double perovskite LiLa2SbO6 was studied in r2SCAN meta-GGA, where its unit cell volume equals 257.4 Å³ and its number of atoms in the cell equals 20. Within r2SCAN meta-GGA, Ca2Au6Si (Fm-3m, #225) is found to have a unit cell volume (Z = 4) of 733.0 Å³. Within r2SCAN meta-GGA, NbRu3Ge2 (P4/mmm, #123) is found to have a unit cell volume of 85.72 Å³ and a number of formula units Z of 1. Sr2N2S (C2/c, #15) was studied in PET-OMat-S (machine-learned potential), where its unit cell volume (Z = 4) equals 421.0 Å³. Li2ZnSnS4 (Pc, #7) was studied in r2SCAN+rVV10, where its unit cell volume (16 atoms) equals 337.6 Å³ and its volume per atom equals 21.10 Å³. ABW-type CsAlSiO4 was studied in DFT-LDA, where its unit cell volume (28 atoms) equals 427.2 Å³. Within SOGGA11, Li2Ni4As3P (Amm2, #38) is found to have a unit cell volume of 299.7 Å³ and a number of formula units Z of 2. Cs2B9C2N7 (Amm2, #38) was studied in r2SCAN meta-GGA, where its unit cell volume equals 614.0 Å³ and its number of formula units Z equals 2. Rb4TlF5 (I4, #79) was studied in r2SCAN meta-GGA, where its unit cell volume equals 444.8 Å³ and its number of formula units Z equals 2. Within r2SCAN meta-GGA, Sc4PdNi3 (R-3m, #166) is found to have a unit cell volume (hexagonal axes, 24 atoms) of 388.5 Å³. Within HSE06 hybrid DFT, Cu3VO6 (P-1, #2) is found to have a unit cell volume (20 atoms) of 217.8 Å³ and a volume per atom of 10.89 Å³. BaRuP (P4/nmm, #129) was studied in DFT (PBEsol), where its unit cell volume (6 atoms) equals 157.1 Å³ and its volume per atom equals 26.19 Å³.